Computed values

DFT-r2SCAN gives crystalline V₃TaC₄ on ZrO₂, with 4.5 interfacial O atoms per nm² (remark: a learned potential made the glass; this method failed its lab check) an effective work function of the metal on the dielectric of 3.850 eV.
DFT-r2SCAN predicts that crystalline TcW on HfO₂, with 4.5 interfacial O atoms per nm² (remark: a learned potential made the glass; this method failed its lab check) has an effective work function of the metal on the dielectric of 4.465 eV.
DFT-r2SCAN gives HfTi on SiO₂ (remark: a learned potential made the glass) an effective work function of the metal on the dielectric of 3.698 eV, a work function Φ of the detached electrode of 3.423 eV and an unrelaxed work of separation of 3.730 J/m².
DFT-r2SCAN predicts that LaRh on amorphous ZrO2 (remark: a learned potential made the glass; this method failed a lab check: effective work function on HfO₂) has an effective work function of the metal on the dielectric of 3.587 eV.
DFT-r2SCAN predicts that crystalline TaW on HfSiO₄ (remark: a learned potential made the glass; this method failed its lab check) has an effective work function of the metal on the dielectric of 4.532 eV.
DFT-r2SCAN predicts that crystalline NbZr on HfO₂, with 2 interfacial O atoms per nm² (remark: a learned potential made the glass; this method failed its lab check) has an effective work function of the metal on the dielectric of 3.594 eV.
DFT-r2SCAN predicts that crystalline W₃ZrC₄ on Al₂O₃, with 7 interfacial O atoms per nm² (remark: a learned potential made the glass; this method failed its lab check) has an effective work function of the metal on the dielectric of 4.434 eV.
DFT-r2SCAN predicts that crystalline W₃Ti on Al₂O₃, with 4.5 interfacial O atoms per nm² (remark: a learned potential made the glass; this method failed its lab check) has an effective work function of the metal on the dielectric of 4.441 eV.
DFT-r2SCAN gives largely disordered La3Pt on amorphous ZrO2 (remark: a learned potential made the glass; this method failed its lab check) an effective work function of the metal on the dielectric of 3.495 eV.
DFT-r2SCAN predicts that NbV on ZrO₂ (remark: a learned potential made the glass; this method failed a lab check: effective work function on HfO₂) has an effective work function of the metal on the dielectric of 3.87 eV.
DFT-r2SCAN gives Cr₃Pt on SiO₂ (remark: a learned potential made the glass) an effective work function of the metal on the dielectric of 4.303 eV, a work function Φ of the detached electrode of 4.390 eV and an unrelaxed work of separation of 1.066 J/m².
DFT-r2SCAN gives Ag₃W on SiO₂ (remark: a learned potential made the glass) an effective work function of the metal on the dielectric of 3.950 eV, a work function Φ of the detached electrode of 4.074 eV and an unrelaxed work of separation of 0.235 J/m².
DFT-r2SCAN predicts that BiTi on SiO₂ (remark: a learned potential made the glass) has an effective work function of the metal on the dielectric of 4.262 eV, a work function Φ of the detached electrode of 4.274 eV and an unrelaxed work of separation of 0.101 J/m².